Calculated properties

We ran DFT-r2SCAN on CoNi4Cu3 in Cmm2 and found that its DOS near EF (about ±0.2 eV) is 0.957 states/eV per atom, its spin polarisation near the Fermi level is -68.02 % and its largest local magnetic moment (spin contribution) is 1.969 μ_B.

We ran DFT-PBEsol on LuY3Ag2 in P4/mmm and found that its atomic volume is 25 Å³ per atom.

We ran DFT-r2SCAN on Ca3La2N4 in C2/m and found that its C44 is 25.7 GPa, its C55 is 35.2 GPa, its C66 is 28.9 GPa, its C15 is 3.2 GPa, its C25 is 14.9 GPa and its C35 is 34.7 GPa.

We ran DFT-r2SCAN on Ce2NiGa10 in I4/mmm and found that its average QTAIM charge of Ce is 1.42 e, its average QTAIM charge of Ni is -0.56 e and its average QTAIM charge of Ga is -0.23 e.

We ran r²SCAN+rVV10 on NiRu3Sb12 in R-3 and found that its Ni–Sb nearest-neighbor distance is 2.58 Å and its Ru–Sb nearest-neighbor distance is 2.60 Å.

We ran r²SCAN with HSE06 band edges on a Be-on-Si antisite defect (Be_Si) in chalcopyrite BeSiAs2 (at the allowed chemical potentials that minimize its formation energy) (remark: further charges may be stable) and found that its formation energy (charge 0, Fermi level at VBM) is 1.18 eV, its formation energy (charge -1, Fermi level at VBM) is 1.42 eV and its formation energy (charge -2, Fermi level at VBM) is 1.94 eV.

We ran r²SCAN+rVV10 shifted to the HSE06 gap on Lu2CAt2 in P-3m1 and found that its zero-frequency electronic refractive index is 2.93, its high-frequency dielectric constant is 8.58, its index of refraction at 589 nm is 3.11, its Δn (long-wavelength limit) is 0.301, its 589 nm birefringence is 0.163 and its energy at which direct absorption first reaches 1 per micrometre is 1.74 eV.

When Sr2NiPuO6 in P2_1/c is calculated with r²SCAN+U, the size of the spin moment per nickel atom with spin-orbit interaction included is 1.61 μ_B, the size of the spin moment per plutonium atom with spin-orbit interaction included is 2.15 μ_B and the total spin magnetization with SOC is 3.90 μB per formula unit.